Computed values

r2SCAN meta-GGA predicts that La$_{3}$Pd$_{4}$ [Cmcm] has a density of electronic states at ε$_{F}$ of 0.64 per eV per atom.
r²SCAN+rVV10 with HSE06 band edges predicts that ZrS3 on MgAl2S4 (remark: this method failed a lab check: barrier for holes) has a valence band offset of the bottom layer with respect to the top layer of 0.698 eV.
PBEsol+DMFT gives NbCoSi [F$\bar{4}$3m] a calculated band gap of 0.84 eV.
r2SCAN meta-GGA gives Rh$_{6}$CuNiAl$_{4}$ [I4/mmm] (-0.75% equibiaxial strain in (100)) a softest optical mode frequency at q = 0 (negative if unstable) of 90.20 cm-1.
r2SCAN meta-GGA gives RaCoCm2S5 [I4/mcm] a calculated band gap of 0.70 eV.
vdW-DF3-opt2 gives CaZn$_{3}$Se$_{3}$Te [R3m] a reciprocal of the direction-averaged inverse hole effective mass of 0.249 m₀.
r²SCAN+rVV10 with HSE06 band edges predicts that P on In's site in In2AsP [I-42d] has a zero-phonon line for hole capture in charge state +1 of 0.62 eV, a d$_{FC}$ (hole capture, initial charge state +1) of 0.23 eV, a ⟨ħω⟩ (h⁺ capture, initial q = +1) of 25 meV, a S (Huang–Rhys, lower bound) for h⁺ capture at q = +1 of 8.9, a classical hole capture barrier from the configuration coordinate diagram (initial charge +1) of 0.17 eV and an emission maximum assuming radiative hole capture by a center of charge +1 of 0.40 eV.
r²SCAN+U gives SrCa$_{3}$Mn$_{3}$TiO$_{12}$ [Amm2] an energy above hull (E$_{hull}$) of 55 meV atom⁻¹ and a volumetric mass density of 4.72 g/cm3.
r²SCAN + spin-orbit coupling predicts that MnPd$_{7}$ [Cmmm] has an anisotropy field of 0.84 T, a magnetic hardness parameter κ of 0.80, a theoretical maximum energy product of 83 kJ/m³ and a spin magnetisation of 0.65 T.
r²SCAN+rVV10 with HSE06 band edges predicts that the MoSi$_{2}$N$_{4}$/GaS vdW heterojunction has a conduction band offset of the top layer with respect to the bottom layer of -0.059 eV.
r2SCAN meta-GGA gives Mg$_{2}$ScHf$_{3}$N$_{6}$ [C2/m] an electric field gradient (EFG) V$_{zz}$ at magnesium nuclei of -0.02 ×10²¹ V/m², an electric field gradient (EFG) V$_{zz}$ at scandium nuclei of 0.23 ×10²¹ V/m², a Sc quadrupolar asymmetry parameter η$_{Q}$ of 0.17, a size of the Sc NMR quadrupolar coupling C$_{Q}$ of 1.23 MHz and a highest Sc NQR frequency of 0.263 MHz.
r²SCAN+rVV10 gives AmICl [Pnma] an effective valence band density of states (300 K) of 2.1e+21 cm⁻³, a splitting between the top valence band and the next same-spin band of 0.00 eV and a ΔE to VB top of opposite spin of 2.64 eV.
r2SCAN meta-GGA gives Sc$_{5}$Ni$_{2}$ [C2/c] a scandium 3d density of states at the Fermi energy per eV per scandium atom of 1.20 and a nickel 3d density of states at the Fermi energy per eV per nickel atom of 0.33.
r2SCAN meta-GGA gives Fe$_{6}$Ni$_{5}$Ir [Cmmm] a size of the spin moment per iron atom with spin-orbit interaction included of 3.00 μB, a size of the spin moment per nickel atom with spin-orbit interaction included of 0.79 μB, a size of the spin moment per iridium atom with spin-orbit interaction included of 0.55 μB and a total spin magnetic moment with spin-orbit coupling of 21.46 μB per formula unit.
r2SCAN meta-GGA gives the (112) α-ThSi2-type LaSi$_{2}$ surface (Si termination above La) a Si surface-atom displacement along the outward normal, referenced to the slab center of -0.02 Å.
r2SCAN meta-GGA predicts that LaPt$_{3}$Sb [I4mm] has a 5d orbital population per La atom (occupied states) of 2.1, a lanthanum 5d band centre (filled states only, Fermi level at zero) of -3.12 eV, a 4f orbital population per La atom (occupied states) of 0.2, a lanthanum 4f band centre (filled states only, Fermi level at zero) of -2.13 eV, a 5d orbital population per Pt atom (occupied states) of 9.0 and a platinum 5d band centre (filled states only, Fermi level at zero) of -3.49 eV.
r2SCAN meta-GGA gives anticotunnite Li$_{2}$S a calculated band gap of 4.51 eV.
HSE06 hybrid DFT predicts that LiVS$_{2}$ [P6$_{3}$/mmc] has a calculated minimum direct band gap of 1.48 eV.
r²SCAN shifted to the HSE06 gap gives La3O2F5 [Pnma] a refractive index n$_{a}$ at 589 nm of 1.75, a refractive index n$_{b}$ at 589 nm of 1.73 and a refractive index for 589 nm light polarised parallel to the c-axis of 1.73.
r2SCAN meta-GGA predicts that Nb$_{\mathrm{W}}$ (site 1 of 5) in W$_{5}$GeSi$_{9}$ [I4mm] (x_Nb = 5%) has a lattice constant a of 3.225 Å, a lattice parameter c of 39.31 Å, a doped-site bond distance d$_{avg}$, averaged over the 10 nearest neighbours of 2.631 Å and a relative change in volume per atom of 0.359 %.
HSE06 hybrid DFT gives K$_{4}$OF$_{2}$ [Pbam] a calculated minimum direct band gap of 3.30 eV and a calculated SOC-corrected band gap of 3.19 eV.
vdW-DF3-opt2 predicts that Nb$_{2}$Te [P4/nmm] has a magnetic moment per atom of 0.00 μB/atom.
r²SCAN with HSE06 band edges gives O$_{\mathrm{i}}$ in HgCdO$_{2}$ [R$\bar{3}$m] (chemical potentials set by the host's decomposition products) (remark: further charges may be stable) a defect formation energy of the 0 charge state for E$_{F}$ at the valence band edge of 2.44 eV, a defect formation energy of the -1 charge state for E$_{F}$ at the valence band edge of 4.10 eV and a defect formation energy of the -2 charge state for E$_{F}$ at the valence band edge of 6.00 eV.
MS1 gives the (001) Sn$_{2}$Se$_{3}$ surface [Pnma] (7.1 Å thick) (remark: doubtful: it includes the strain energy of another functional's geometry) a surface energy γ of 0.04 J/m2.
r²SCAN+U predicts that RbEuSb [P4/nmm] has a mean atomic spin moment of europium including its induced spin density of 6.96 μB.
r2SCAN meta-GGA gives TiTa2Mo [P4/mmm] a plasma frequency of 5.14 eV, a square root of the mean-square Fermi velocity of 3.93 ×10⁵ m/s, a ρ$_{0}$ × λ of 8.05 ×10⁻¹⁶ Ω m², a lowest Drude plasma frequency of 3.83 eV, a largest principal value of ω$_{p}$ of 5.69 eV and a product of bulk resistivity and mean free path (ρ$_{0λ}$) along the optimal axis of 6.54 ×10⁻¹⁶ Ω m².
GGA-PBEsol predicts that LaFe$_{2}$Si [R$\bar{3}$m] has an average DOS within approximately ±0.2 eV of the Fermi level of 0.611 states/eV per atom, a Fermi-surface average of v$_{F}$ of 3.311 10⁵ m/s, a near-E$_{F}$ spin polarization of 2.85 %, an arithmetic mean of the Voigt and Reuss shear moduli of 46.70 GPa, a modulus of elasticity (Hill average) of 123.0 GPa and an elastic stiffness constant C$_{11}$ of 252.0 GPa.
r²SCAN+SOC predicts that V$_{\mathrm{Ru}}^{×}$ in Nb$_{2}$RuIr$_{9}$ [P4/mmm] (supercell size: 48 atoms, reference: pure elements) (remark: doubtful: it includes the strain energy of another functional's geometry) has a ΔE$_{f}$ of 1.07 eV.
r2SCAN meta-GGA gives TaFeIr$_{2}$ [P4/mmm] a ρλ product along the least favorable axis of 21.3 ×10⁻¹⁶ Ω m².
r²SCAN+rVV10 shifted to the HSE06 gap predicts that C$_{12}$H$_{8}$O$_{10}$P$_{2}$W$_{2}$ [P$\bar{1}$] has a direct absorption onset at α = 1 μm⁻¹ of 3.63 eV, a calculated onset–gap separation (E$_{onset}$ − E$_{gap}$) of 0.07 eV, a direct absorption onset at α = 10 μm⁻¹ of 3.66 eV, a linear absorption coefficient (direct transitions, 589 nm) of 0.00 per μm and an ideal PCE at 0.5 μm absorber thickness (direct transitions only) of 0.8 %.
r2SCAN meta-GGA gives Ba$_{4}$Rh$_{2}$Ag$_{5}$ [P2/m] an interband imaginary permittivity ε″ at 0.5 eV of 32, an interband imaginary permittivity ε″ at 0.75 eV of 23, an interband imaginary permittivity ε″ at 1 eV of 19, an interband imaginary permittivity ε″ at 1.25 eV of 18, an interband imaginary permittivity ε″ at 1.5 eV of 15 and an interband imaginary permittivity ε″ at 2 eV of 14.
HSE06 hybrid DFT gives LiLu(CO$_{3}$)$_{2}$ [R$\bar{3}$] a calculated minimum direct band gap of 7.10 eV and a calculated SOC-corrected band gap of 6.55 eV.